Simulation summary

Crystal & Symmetry & Functional & Remark & Result \\
\hline
Au3In with Co on 4 of 18 Au sites and Al on 3 of 6 In sites & - & r²SCAN & it fails the test of stability & relative formation volume ΔVf/V_elements -3.62 %; energy of formation ΔEf -0.117 eV/atom; energy above the convex hull of competing phases 0.090 eV/atom \\
Zn2O(CN2) & Pmn21 & PET-MAD, harmonic, at constant volume, on a structure that the potential relaxed and DFT didn't & - & harmonic heat capacity at 298 K by a learned potential 106.2 J/(mol K) \\